Computed values

[HSE06 with spin–orbit coupling] BeHg3Te4 [I-42m]: Seebeck coefficient at zero doping and T = 300 K = -752 uV/K, Seebeck coefficient at zero doping and T = 600 K = -376 uV/K, Seebeck coefficient at zero doping and T = 900 K = -246 uV/K
[r2SCAN with spin–orbit coupling] Ga2Ag2TeS3 [C2]: Seebeck coefficient at zero doping and T = 900 K = -630 uV/K
[HSE06 with spin–orbit coupling] Ag2SnSe2S [Cmc21]: Seebeck coefficient along a at zero doping and T = 600 K = -586 uV/K, Seebeck coefficient along a at zero doping and T = 900 K = -405 uV/K, intrinsic b-axis thermopower at 600 K = -523 uV/K, intrinsic b-axis thermopower at 900 K = -335 uV/K, Seebeck coefficient along c at zero doping and T = 600 K = -522 uV/K, Seebeck coefficient along c at zero doping and T = 900 K = -332 uV/K
[HSE06 with spin–orbit coupling] BiAs2S4 [P1]: S (undoped, highest-σ direction, 900 K) = -408 uV/K, Seebeck coefficient α without doping (second most conductive axis, T = 900 K) = -120 uV/K, S (undoped, third-best conducting axis, 900 K) = 371 uV/K
[r2SCAN with spin–orbit coupling] ZnHgSe2 [Cm] (remark: The undoped crystal's own electrons and holes change the coefficient by 10 μV/K or more up to 10¹⁸ per cm³ at 600 K and up to 10¹⁹ at 900 K, and the second set's often at heavier doping and lower temperature too. Those values, of which some even have their sign reversed, hang on the gap, and on giving electrons and holes the same relaxation time. r2SCAN usually makes a gap too narrow. HSE06 gives these bands a gap of 0.84 eV): S (undoped, highest-σ direction, 300 K) = -310 uV/K, S (undoped, highest-σ direction, 600 K) = -182 uV/K, S (undoped, highest-σ direction, 900 K) = -125 uV/K, Seebeck coefficient α without doping (second most conductive axis, T = 300 K) = -546 uV/K, Seebeck coefficient α without doping (second most conductive axis, T = 600 K) = -272 uV/K, Seebeck coefficient α without doping (second most conductive axis, T = 900 K) = -185 uV/K
[HSE06 with spin–orbit coupling] ZnCu2GeTe2S2 [C2]: Seebeck coefficient at zero doping and T = 600 K = -378 uV/K, Seebeck coefficient at zero doping and T = 900 K = -237 uV/K
[HSE06 with spin–orbit coupling] TaScBa2S6 [P21/c]: Seebeck coefficient at zero doping and T = 900 K = -589 uV/K
[HSE06 with spin–orbit coupling] Ba2AgBi [Fm-3m]: Seebeck coefficient at zero doping and T = 300 K = -49 uV/K, Seebeck coefficient at zero doping and T = 600 K = -37 uV/K, Seebeck coefficient at zero doping and T = 900 K = -21 uV/K
[r2SCAN with spin–orbit coupling] In2SeS [P3m1] (remark: The undoped crystal's own electrons and holes change the coefficient by 10 μV/K or more up to 10¹⁸ per cm³ at 900 K, and the second set's often at heavier doping and lower temperature too. Those values hang on the gap, and on giving electrons and holes the same relaxation time. r2SCAN usually makes a gap too narrow. HSE06 gives these bands a gap of 1.04 eV): Seebeck coefficient at zero doping and T = 600 K = -349 uV/K, Seebeck coefficient at zero doping and T = 900 K = -258 uV/K
[r2SCAN with spin–orbit coupling] In2Te3 (indium sesquitelluride) [Imm2] (remark: The undoped crystal's own electrons and holes change the coefficient by 10 μV/K or more up to 10¹⁸ per cm³ at 600 K and up to 10¹⁹ at 900 K, and the second set's often at heavier doping and lower temperature too. Those values, of which some even have their sign reversed, hang on the gap, and on giving electrons and holes the same relaxation time. r2SCAN usually makes a gap too narrow. HSE06 gives these bands a gap of 0.86 eV): Seebeck coefficient along a at zero doping and T = 300 K = -235 uV/K, Seebeck coefficient along a at zero doping and T = 600 K = -106 uV/K, Seebeck coefficient along a at zero doping and T = 900 K = -68 uV/K, intrinsic b-axis thermopower at 300 K = -981 uV/K, intrinsic b-axis thermopower at 600 K = -570 uV/K, intrinsic b-axis thermopower at 900 K = -504 uV/K
[HSE06 with spin–orbit coupling] Ag3PSe4 [I-42m]: Seebeck coefficient along a at zero doping and T = 900 K = -454 uV/K, Seebeck coefficient along c at zero doping and T = 900 K = -545 uV/K
[r2SCAN with spin–orbit coupling] Mo2WSe6 [P3m1] (remark: The undoped crystal's own electrons and holes change the coefficient by 10 μV/K or more up to 10¹⁸ per cm³ at 900 K, and the second set's often at heavier doping and lower temperature too. Those values hang on the gap, and on giving electrons and holes the same relaxation time. r2SCAN usually makes a gap too narrow. HSE06 gives these bands a gap of 1.30 eV): Seebeck coefficient at zero doping and T = 600 K = -35 uV/K, Seebeck coefficient at zero doping and T = 900 K = -14 uV/K